DFT results

compound & symmetry & method & result \\
\hline
CoNi2Ga6 & P-3m1, no. 164 & r2SCAN & conventional cell volume 133.1 Å³; number of atoms in the cell 9 \\
chalcocyanite (copper sulfate) & - & r²SCAN+U & conventional cell volume 271.7 Å³; number of atoms in the cell 24; volume per atom 11.32 Å³ \\
Sr2AuBi & Fm-3m, no. 225 & r²SCAN+rVV10 & conventional cell volume 495.0 Å³; number of formula units Z 4 \\
La4Sn2N & P21/m, no. 11 & r2SCAN & conventional cell volume 442.8 Å³; number of formula units Z 2; volume per atom 31.63 Å³ \\
CaIr2O4 & Fd-3m, no. 227 & r2SCAN & conventional cell volume (56 atoms) 723.5 Å³ \\
Ta2Nb2AsP3 & Pmm2 & PBEsol & conventional cell volume (8 atoms) 127.1 Å³; volume per atom 15.89 Å³ \\
SrAg2Te2 & P-3m1, no. 164 & PBEsol & conventional cell volume 140.5 Å³; number of formula units Z 1 \\
ThGeTe & I4/mmm, no. 139 & r2SCAN & conventional cell volume (Z = 4) 329.5 Å³; volume per atom 27.46 Å³ \\
Zr2BC & Cmcm, no. 63 & PBEsol & conventional cell volume (16 atoms) 210.8 Å³; volume per atom 13.18 Å³ \\
Bi2Se2Te & C2/m & rVV10 & conventional cell volume 319.3 Å³; number of atoms in the cell 10; volume per atom 31.93 Å³ \\
In5CN4 & I4/m & PBEsol & conventional cell volume (20 atoms) 255.5 Å³; volume per atom 12.77 Å³ \\
erbium monosilicide & Cmcm, no. 63 & PBE0 & conventional cell volume (Z = 4) 165.7 Å³ \\
Zr4Ta4AgAu3 & I4mm & PET-OMAD-S (machine-learned potential) & conventional cell volume (24 atoms) 447.5 Å³ \\
K5AgPb3I12 & Pm, no. 6 & HSEsol & conventional cell volume 989.9 Å³; number of formula units Z 1 \\
KLiZnTe2 & P3m1 & optB86b-vdW & conventional cell volume 146.0 Å³; number of formula units Z 1; volume per atom 29.19 Å³ \\
Gd7TmGa8O24 & Cm & r2SCAN & conventional cell volume 892.8 Å³; number of atoms in the cell 80 \\